Computed values

Within r2SCAN, Ti2CrSi2 (space group P4/mbm) is found to have a zz component of the Ti electric-field-gradient tensor in its principal axis system of 1.49 ×10²¹ V/m², a titanium electric field gradient (EFG) asymmetry parameter of 0.24, a magnitude of the Ti quadrupole coupling constant of 8.92 MHz, a frequency of the uppermost Ti NQR line of 1.90 MHz, a zz component of the Cr electric-field-gradient tensor in its principal axis system of 2.52 ×10²¹ V/m² and a chromium electric field gradient (EFG) asymmetry parameter of 0.00.